Q: What does HSE06, on the structure from r2SCAN+U give for monoclinic CaFeF5 (C2/c)?
A: The electronic permittivity is 2.18.